First-principles data

* orthorhombic lithium plutonium oxide Li2PuO4 (space group Pnma, orthorhombic): r2SCAN+U site moments (Pu) 1.90 μB
* trigonal InSiS3 (space group P-31m, trigonal): rev-vdW-DF2 energy of formation -0.72 eV/atom
* tetragonal magnesium hafnium ruthenium boride MgHf2Ru5B2 (space group P4/mbm, tetragonal): r²SCAN absorption of a small sphere in water (400 to 700 nm) 12 μm²/μm³, absorption of a small sphere in water (700 to 1350 nm) 6.7 μm²/μm³
* orthorhombic barium copper oxide Ba2CuO3 (space group Immm, orthorhombic), Ta(Cu) center, 1/5 substitution: r²SCAN density of states within about 0.4 eV of the Fermi level 0.144 states/eV per atom
* monoclinic intermetallic La3Zn4Ga2 (space group C2/m, monoclinic): r²SCAN net moment 0.13 μB/atom
* rhombohedral potassium plutonium oxide KPuO2 (space group R-3m, rhombohedral): r²SCAN net moment 1.25 μB/atom
* a-La0.6Al0.21Hf0.19O1.59: r2SCAN+rVV10 (remark: a learned potential made the glass) Cahill-Pohl minimum thermal conductivity at 300 K 0.78 W/(m K), Cahill-Pohl minimum thermal conductivity at high temperature 0.85 W/(m K), longitudinal speed of sound 4.60 km/s, transverse speed of sound 2.35 km/s
* cubic intermetallic AuInPd (space group F-43m, cubic): OFR2 (remark: doubtful: the cell and its end members may not have kept one structure) energy of mixing from AuIn2 and AuPd2 in the Fm-3m structure -222.7 meV/atom
* SrMo2O4(AsO4)2 (space group P21/c): r²SCAN volume 14.0 Å³/atom
* orthorhombic yttrium nickel phosphide YNi5P3 (space group Cmcm, orthorhombic): r²SCAN plasma frequency 2.61 eV, rms Fermi velocity 2.49 ×10⁵ m/s, resistivity times mean free path 19.6 ×10⁻¹⁶ Ω m², lowest plasma frequency 2.49 eV, highest plasma frequency 2.69 eV, resistivity times mean free path along best axis 17.3 ×10⁻¹⁶ Ω m²
* tetragonal calcium manganese silicide CaMnSi (space group P4/nmm, tetragonal): r2SCAN+rVV10 quadrupole coupling size (Mn) 13.1 MHz, highest NQR line (Mn) 3.92 MHz, field gradient Vzz (Si) 0.58 ×10²¹ V/m², field gradient's asymmetry (Si) 0.00
* orthorhombic intermetallic BaMgRhIn3 (space group Pmma, orthorhombic): r²SCAN plasma frequency 3.84 eV, rms Fermi velocity 5.01 ×10⁵ m/s, resistivity times mean free path 18.1 ×10⁻¹⁶ Ω m², lowest plasma frequency 3.21 eV, highest plasma frequency 4.14 eV, resistivity times mean free path along best axis 16.3 ×10⁻¹⁶ Ω m²
* monoclinic Ca5Si2N6(001) surface (space group C2/m, monoclinic), top layer a half-occupied layer of Ca, then Si: r²SCAN (remark: The ionisation energy lies outside the usual range, so it may be wrong) empty surface states below conduction bottom 2.10 eV, tensile surface stress averaged over directions -1.0 N/m
* rhombohedral Zn3Cd2S2Se3 (space group R3m, rhombohedral), (11-20)-plane biaxial strain: -1%: HSE06 lowest optical phonon at the zone centre (negative if imaginary) 30.41 cm⁻¹
* L12 Ni3Ge(111) surface (space group Pm-3m, cubic), top layer Ni3Ge, then Ni3Ge: r²SCAN outer atoms move out from slab middle (Ni) -0.05 Å, outer atoms move out from slab middle (Ge) 0.10 Å
* monoclinic GaCuLaSrO5 (space group Cc, monoclinic): r2SCAN+U field gradient Vzz (Ga) -9.62 ×10²¹ V/m², field gradient's asymmetry (Ga) 0.14, quadrupole coupling size (Ga) 39.8 MHz, highest NQR line (Ga) 20.0 MHz
* tetragonal zirconium ruthenium aluminum boride Zr2Ru5AlB2 (space group P4/mbm, tetragonal): r²SCAN permittivity at 633 nm (ε1) 11, permittivity at 633 nm (ε2) 17
* trigonal rubidium iron gallium fluoride RbFeGaF6 (space group P312, trigonal): MACE-MPA-0 (machine-learned potential) (remark: without LO-TO splitting) top optical phonon 478 cm-1
* orthorhombic sodium platinum oxide Na2PtO2 (space group Immm, orthorhombic): r²SCAN vibrational free energy (50 K) 54 meV/atom, vibrational free energy (100 K) 52 meV/atom, vibrational free energy (200 K) 40 meV/atom, vibrational free energy (298 K) 19 meV/atom, vibrational free energy (600 K) -82 meV/atom, vibrational free energy (1000 K) -273 meV/atom
* amorphous Si2N2O, holes trapped by the film itself: HSE06 (remark: this method missed its lab check in oxides; a learned potential made the glass) standard deviation over sites of the vertical level above valence band (charge +1 to 0) 0.43 eV
* orthorhombic tantalum cobalt arsenide TaCo2As3 (space group Pnma, orthorhombic): r2SCAN+rVV10 density 9.91 g/cm³, energy above competing phases 189 meV/atom, cohesive energy 4.79 eV/atom, states at Fermi level 0.50 per eV per atom
* monoclinic intermetallic HfTa8Nb2 (space group C2/m, monoclinic): r²SCAN shear modulus 50.7 GPa, Young's modulus 139 GPa, Poisson ratio 0.37, density 14.9 g/cm³, hydrostatic bulk modulus 182 GPa, universal anisotropy index 0.04
* tetragonal Li3PO4 (space group I-42m, tetragonal): OFR2 (remark: doubtful) hole mass (harmonic mean over directions) 5.778 m_e
* monoclinic sodium lithium cadmium oxide NaLiCdO2 (space group C2/m, monoclinic): PBEsol elastic Debye temperature 316.5 K
* cotunnite-type SrH2 (space group Pnma): r²SCAN rms displacement along one axis at 0 K (Sr) 0.043 Å, rms displacement along one axis at 0 K (H) 0.150 Å
* Sc3Y2Ga2N7 (space group R3m), at 3 GPa: r²SCAN lattice constant a 3.221 Å, lattice constant c 54.17 Å, density 5.630 g/cm³, mean distance to the nearest neighbour 2.241 Å, shortest distance from Y to its first shell of neighbours 2.339 Å, longest distance from Y to its first shell of neighbours 2.364 Å
* MgTiO3(01-12) (R-3) covered by Fe2O3(01-12) (R-3c), fit 2: r2SCAN+rVV10 work of separation 2.77 J/m², shortest distance across 1.90 Å, interface dipole 0.468 eV
* tetragonal intermetallic Sc4Cu3Al (space group P4/mmm, tetragonal): r²SCAN absorption of a small sphere in water (400 to 700 nm) 21 μm²/μm³, absorption of a small sphere in water (700 to 1350 nm) 9.9 μm²/μm³
* tetragonal intermetallic WPdPt14 (space group P4/mmm, tetragonal): r²SCAN colour CIELAB (L*) 89, colour CIELAB (a*) 1, colour CIELAB (b*) 1, colour CIELAB (C*) 2
* glaserite-type K3Na(SeO4)2 (space group P-3m1), holes: HSE06 + spin-orbit coupling (remark: The holes are so heavy that they may hop rather than move in bands, which the calculation assumes) highest power factor over relaxation time (300 K) 17 ×10¹⁰ W/(m K² s), highest power factor over relaxation time (600 K) 19 ×10¹⁰ W/(m K² s), highest power factor over relaxation time (900 K) 18 ×10¹⁰ W/(m K² s)
* BiOBr(001) (P4/nmm) deposited on Sm2O2S(01-11) (P-3m1): r2SCAN+rVV10 with HSE06 band edges (remark: 4f levels left out) valence offset (film less substrate) -2.28 eV, conduction offset (film less substrate) -3.41 eV
* Mg2AuGa (space group Fm-3m): r²SCAN permittivity at 633 nm (ε1) -29, permittivity at 633 nm (ε2) 7.4